First-principles data

With r²SCAN+rVV10, harmonic, we obtain for Fr₂CdSnPo₄ (C2) a ratio of the lowest phonon gap's upper edge to its lower (1 if there is no gap) by r2SCAN of 1.24, a zero-point energy by r2SCAN of 12.4 meV per atom and a vibrational entropy at 298 K by r2SCAN of 472.8 J/(mol K).
Calculations on AlBAs₂ (P4̄m2) with PBEsol yield a mean linear thermal expansion coefficient at 300 K of 4.805 10⁻⁶/K, a mean Grüneisen parameter at 300 K of 0.732, a heat capacity at constant pressure at 300 K of 81.80 J/(mol K) and an entropy at 298.15 K of 90.08 J/(mol K).
Calculations on Li₄CaEuPb₂ (P4/mmm) with PBEsol, harmonic yield a ratio of the lowest phonon gap's upper edge to its lower (1 if there is no gap) by PBEsol of 2.1, a zero-point energy by PBEsol of 35.4 meV per atom, a vibrational entropy at 298 K by PBEsol of 278.4 J/(mol K) and a harmonic heat capacity at 298 K by PBEsol of 181.6 J/(mol K).
With a learned potential, harmonic, at constant volume, on a structure that the potential relaxed and DFT didn't, we obtain for Sc₆Be₁₆Si₇ (P6̄) a harmonic heat capacity at 298 K by a learned potential of 534 J/(mol K).
Calculations on B₃As₂Sb (I4̄m2) with PBEsol yield a lowest optical phonon at the zone centre (negative if imaginary) of 132.2 cm⁻¹, a mean linear thermal expansion coefficient at 300 K of 4.317 10⁻⁶/K, a thermal expansion coefficient across the c axis at 300 K of 4.249 10⁻⁶/K, a thermal expansion coefficient along the c axis at 300 K of 4.454 10⁻⁶/K, a mean Grüneisen parameter at 300 K of 0.832 and a heat capacity at constant pressure at 300 K of 107.04 J/(mol K).
With PBEsol, we obtain for ScNi₂In (Fm3̄m) a lowest optical phonon at the zone centre (negative if imaginary) of 126.6 cm⁻¹, a mean linear thermal expansion coefficient at 300 K of 13.21 10⁻⁶/K, a mean Grüneisen parameter at 300 K of 1.980, a heat capacity at constant pressure at 300 K of 98.60 J/(mol K) and an entropy at 298.15 K of 137.84 J/(mol K).
With PET-OMAD-S (machine-learned potential), we obtain for L10 CuPd a mean linear thermal expansion coefficient at 300 K of 14.23 10⁻⁶/K, a mean Grüneisen parameter at 300 K of 2.368, a heat capacity at constant pressure at 300 K of 48.78 J/(mol K) and an entropy at 298.15 K of 70.18 J/(mol K).
With a learned potential, harmonic, at constant volume, on a structure that the potential relaxed and DFT didn't, we obtain for Ta₃Mo₃BeSn₂ (P6̄2m) (element: Sn) a harmonic heat capacity at 298 K by a learned potential of 202.5 J/(mol K).
Calculations on Al₂SnAs₂ (Pnma) (temperature: 300) with PET-MAD, anharmonic (SCPH), at 300 K, on a structure that the potential relaxed and DFT didn't yield a volume at 300 K by SCPH in a learned potential of 25.28 Å³ per atom and a vibrational entropy at 300 K by SCPH in a learned potential of 153.0 J/(mol K).
With a learned potential, quasi-harmonic to first order, at constant pressure, on a structure that the potential relaxed and DFT didn't, we obtain for Cu₂In₃Pb (Pmma) a heat capacity at constant pressure at 300 K by a learned potential of 151.2 J/(mol K).
With PET-MAD corrected by r²SCAN, by thermodynamic integration, we obtain for TcAl4 (Cm) a heat of fusion by a potential corrected by DFT of 100.0 kJ/mol, a change of volume on melting by a potential corrected by DFT of 6.0 % and a melting point of 1701 K.
Calculations on Heusler ScPd₂Al (Fm3̄m) with PBEsol yield a lowest optical phonon at the zone centre (negative if imaginary) of 101.1 cm⁻¹, a mean linear thermal expansion coefficient at 300 K of 13.15 10⁻⁶/K, a mean Grüneisen parameter at 300 K of 2.283, a heat capacity at constant pressure at 300 K of 97.68 J/(mol K) and an entropy at 298.15 K of 140.04 J/(mol K).